Simulation summary

At the r²SCAN level, RuTbBa₂O₆ (space group Fm3̄m) shows a Ru–O nearest-neighbor distance of 1.96 angstrom, a Tb–O nearest-neighbor distance of 2.23 angstrom and a Ba–O nearest-neighbor distance of 2.96 angstrom. At the r2SCAN+rVV10 level, ULi₂K₂Se₄ (space group C2/m) (temp. 300 K) shows a phonon thermal conductivity in the a direction inside one 100 nm grain of 1.4 W/m·K, a κ_L ∥ b (within one 100 nm grain) of 2.7 W/m·K and a c-axis κ_ph within one 100 nm crystallite of 0.85 W/m·K. At the r2SCAN shifted to the HSE06 gap level, Rb3Ho2TmO6 (space group C2/m) shows a static index of refraction (electronic only) of 1.83, an electronic part of the relative permittivity (ε_el) of 3.33, a real part of the complex refractive index at 589 nm of 1.85, an optical birefringence (λ → ∞) of 0.059, a birefringence at a wavelength of 589 nm of 0.062 and a V-number of 43. At the r²SCAN level, HgMo6S8 (space group R-3) shows a computed band-gap energy (incl. SOC) of 0.00 eV. At the r2SCAN shifted to the HSE06 gap level, GdRaF₅ (space group C2/c) shows a n(589 nm) at 33° from the a axis of 1.55, a n (λ = 589 nm, E at 36° to c) of 1.56 and a real part of the refractive index for E ∥ b at 589 nm of 1.56. At the HSE level, BaScP₂O₈ (space group P3̄m1) shows a maximum absolute local magnetic moment on O (atomic-sphere integration) of 0.19 μB. According to r²SCAN, Ga₂Cu₂ScCa (space group P3̄m1) has a spectral reflectance R(λ) at 450 nm of 45 %, a spectral reflectance R(λ) at 550 nm of 51 %, a spectral reflectance R(λ) at 633 nm of 52 % and a spectral reflectance R(λ) at 650 nm of 52 %. According to r2SCAN+rVV10, Al₂Sr₃P₄ (space group Pnnm) (remark: without LO-TO splitting) has a highest phonon wavenumber at q = 0 (without LO–TO splitting) of 439 1/cm.